O(Se) in cadmium(II) selenide (CdSe) in P6_3mc (Wyckoff 2b, x = 1/3, y = 2/3, z = 0.44, at the chemical potential limit most favourable to the defect) was studied in r2SCAN+rVV10 with HSE06 band edges, where its formation energy (charge 0, Fermi level at VBM) equals 0.68 eV and its formation energy (charge -1, Fermi level at VBM) equals 3.04 eV.